Crystal; Space group; Case; Method; Remark; Result
Al₂GeO₄F₂; Pnma; conduction-band electrons; r2SCAN with spin–orbit coupling; -; "Seebeck coefficient at 900 K and a carrier concentration of 1e+18 cm⁻³ -536 uV/K; Seebeck coefficient at 900 K and a carrier concentration of 1e+19 cm⁻³ -340 uV/K; Seebeck coefficient at 900 K and a carrier concentration of 1e+20 cm⁻³ -158 uV/K"
L12 Pt₃Pb; -; conduction-band electrons; HSE06 with spin–orbit coupling; -; "Seebeck coefficient at 900 K and a carrier concentration of 1e+18 cm⁻³ 15 uV/K; Seebeck coefficient at 900 K and a carrier concentration of 1e+19 cm⁻³ 15 uV/K; Seebeck coefficient at 900 K and a carrier concentration of 1e+20 cm⁻³ 8 uV/K; Seebeck coefficient at 900 K and a carrier concentration of 1e+21 cm⁻³ -54 uV/K"
K2Mg(CO3)2; R-3m; electrons; r2SCAN with spin–orbit coupling; -; "Seebeck coefficient at 900 K and a carrier concentration of 1e+18 cm⁻³ -655 uV/K; Seebeck coefficient at 900 K and a carrier concentration of 1e+19 cm⁻³ -457 uV/K; Seebeck coefficient at 900 K and a carrier concentration of 1e+20 cm⁻³ -263 uV/K; Seebeck coefficient at 900 K and a carrier concentration of 1e+21 cm⁻³ -99 uV/K"
Cu₂Ga₂TeSe₃; C2; conduction-band electrons; HSE06 with spin–orbit coupling; -; "Seebeck coefficient at 900 K and a carrier concentration of 1e+18 cm⁻³ -373 uV/K; Seebeck coefficient at 900 K and a carrier concentration of 1e+19 cm⁻³ -190 uV/K; Seebeck coefficient at 900 K and a carrier concentration of 1e+20 cm⁻³ -90 uV/K"
Ba₂ZnSbN; P2₁/m; holes in the valence band; HSE06 with spin–orbit coupling; -; "Seebeck coefficient at 900 K and a carrier concentration of 1e+18 cm⁻³ 523 uV/K; Seebeck coefficient at 900 K and a carrier concentration of 1e+19 cm⁻³ 392 uV/K; Seebeck coefficient at 900 K and a carrier concentration of 1e+20 cm⁻³ 199 uV/K; Seebeck coefficient at 900 K and a carrier concentration of 1e+21 cm⁻³ 48 uV/K"
CsOH; Pnma; holes; r2SCAN with spin–orbit coupling; -; "Seebeck coefficient at 900 K and a carrier concentration of 1e+18 cm⁻³ 907 uV/K; Seebeck coefficient at 900 K and a carrier concentration of 1e+19 cm⁻³ 709 uV/K; Seebeck coefficient at 900 K and a carrier concentration of 1e+20 cm⁻³ 510 uV/K; Seebeck coefficient at 900 K and a carrier concentration of 1e+21 cm⁻³ 311 uV/K"
Mg6HfS8; Fm-3m; holes; HSE06 with spin–orbit coupling; -; "Seebeck coefficient at 900 K and a carrier concentration of 1e+18 cm⁻³ 761 uV/K; Seebeck coefficient at 900 K and a carrier concentration of 1e+19 cm⁻³ 563 uV/K; Seebeck coefficient at 900 K and a carrier concentration of 1e+20 cm⁻³ 366 uV/K; Seebeck coefficient at 900 K and a carrier concentration of 1e+21 cm⁻³ 179 uV/K"
SnNb2O6; R3; electrons; r2SCAN with spin–orbit coupling; The electrons are so heavy that they may hop rather than move in bands, which the calculation assumes; "Seebeck coefficient at 900 K and a carrier concentration of 1e+18 cm⁻³ -793 uV/K; Seebeck coefficient at 900 K and a carrier concentration of 1e+19 cm⁻³ -595 uV/K; Seebeck coefficient at 900 K and a carrier concentration of 1e+20 cm⁻³ -396 uV/K; Seebeck coefficient at 900 K and a carrier concentration of 1e+21 cm⁻³ -200 uV/K"